Computed values

Compound  Symmetry  Method  Momentum relaxation time τ_m of electrons [fs]  Absolute value of the Seebeck coefficient S at n = 10¹⁸ cm⁻³ (n-type, same model) [μV/K]  DOS effective mass m*_d of electrons with HSE06 band energies [m_0]  Relative contribution of acoustic modes to the resistivity of holes, to the nearest 5% [%]  Momentum relaxation time τ_m for holes [fs]  Mobility of holes along the most favourable axis, computed using full matrix elements [cm²/Vs]
orthorhombic Y2TeSe2  Immm  PBEsol, with HSE06's band energies  17  370  0.49  5  21  150